| Compound | Symmetry | Functional | Remark | Result |
|---|---|---|---|---|
| GeSiO₄ | P6₃ | rigid-ion Morse (force field) | doubtful | unit-cell volume 226.3 Å³; number of formula units Z 2; volume per atom 18.86 Å³ |
| Cs4RhO4 | C2/m | PBEsol | - | unit cell volume (18 atoms) 427.5 Å³ |
| HfWSnS₆ | R3̄ | rev-vdW-DF2 | - | unit cell volume (hexagonal axes) 1172 Å³; number of formula units Z 6 |
| LiAsSe₂ | P4/mmm | PBEsol | - | cell volume V (Z = 1) 76.79 Å³; volume per atom 19.20 Å³ |
| ZnSiO₃ | R32 | MACE-MPA-0 (machine-learned potential) | - | volume of the conventional unit cell (hexagonal axes, Z = 6) 275.4 Å³ |
| MnFe15 | Pm-3m | SevenNet-l3i5 (machine-learned potential) | - | unit cell volume 184.4 Å³; number of atoms in the cell 16; volume per atom 11.52 Å³ |
| Nb₃N₄ | P3̄ | r2SCAN | - | unit-cell volume 477.1 Å³; number of atoms in the cell 42; volume per atom 11.36 Å³ |
| Sc₂As | P6̄2m | PBEsol | - | volume of the unit cell (Z = 3) 173.7 Å³ |
| CsCl-type LiAg | - | r2SCAN | - | unit cell volume 30.79 Å³; number of atoms in the cell 2 |
| Y₂HfTi₃Ir₄ | C222 | PBEsol | - | unit cell volume 387.7 Å³; number of formula units Z 2 |
| FeIr₄ | C2/m | PBEsol | - | unit cell volume 135.1 Å³; number of formula units Z 2; volume per atom 13.51 Å³ |
| Bi₁₁Sc₁₂O₄₄(PO₄) | C2 | r2SCANh | - | unit cell volume (144 atoms) 1777 Å³ |
| Y2Pt3Ge5 | Ibam | r2SCAN | - | unit cell volume 745.6 Å³; number of formula units Z 4 |
| WTiN | R3m | PBE | - | unit cell volume (hexagonal axes, 9 atoms) 110.3 Å³; volume per atom 12.26 Å³ |
| Ti₃TaC | Pm3̄m | LDA+U | - | cell volume 74.59 Å³; number of formula units Z 1 |
| PrCrGe₃ | P6₃/mmc | r2SCAN | - | volume of the conventional unit cell 195.0 Å³; number of atoms in the cell 10; volume per atom 19.50 Å³ |
| TiNbMoGa | Cmm2 | HSE03 | - | unit cell volume 128.6 Å³; number of atoms in the cell 8 |
| ZrPtP₂F₂ | Pm | PBE+D3(BJ) | - | volume of the unit cell 107.8 Å³; number of atoms in the cell 6 |
| CsKAgBiI₅Br | Imm2 | PBEsol | - | volume of the unit cell 818.7 Å³; number of atoms in the cell 20 |
| yellow-phase CsSnI₃ | - | HSE06 | - | unit cell volume 926.2 Å³; number of atoms in the cell 20 |
| ZnTiH₆ | R3̄m | PBEsol | - | unit cell volume (hexagonal axes, Z = 3) 150.2 Å³ |
| BHS | R3̄ | r2SCAN | - | unit cell volume (hexagonal axes, 54 atoms) 596.7 Å³ |
| Nb₂Co₂Ni | Immm | r2SCAN | - | volume of the unit cell 136.2 Å³; number of formula units Z 2; volume per atom 13.62 Å³ |
| CaAuAs | P6̄2m | r2SCAN | - | unit-cell volume (9 atoms) 189.5 Å³ |
| Al₃NbO₆ | Cmcm | r2SCAN | - | unit cell volume 1195 Å³; number of formula units Z 12 |
| zinc blende InN | - | r2SCAN | - | unit cell volume (Z = 4) 125.3 Å³ |
| CsNa₇Mn₂O₆ | C2/m | PBE+U | - | conventional cell volume 560.3 Å³; number of formula units Z 2 |
| NbZr₃SnO₁₀ | R3m | PBEsol | - | unit-cell volume (hexagonal axes, 45 atoms) 491.1 Å³; volume per atom 10.91 Å³ |
| TaOS | Cmmm | LDA | - | unit-cell volume (Z = 4) 177.0 Å³ |
| TiIrGe | P6̄2m | PET-MAD-S 1.6 (machine-learned potential) | - | cell volume (9 atoms) 137.0 Å³ |
| La2Ni3Zn | R-3m | revTPSS | - | volume of the conventional unit cell (hexagonal axes, 18 atoms) 301.9 Å³ |
| LiBPbO₄ | I4̄ | SevenNet-0 (machine-learned potential) | - | conventional cell volume 171.6 Å³; number of formula units Z 2; volume per atom 12.26 Å³ |